Simulation summary

- triclinic K8SrCaW4ReO20(AsO4) (P1): DFT-HSE06 magnetic moment per formula unit 0.00 μB